Calculated properties

In4SbAs3 (space group P-43m) by r²SCAN → work of adhesion to MgO(001) by r2SCAN 0.12 J/m², wetting ratio with MgO(001) by r2SCAN 0.12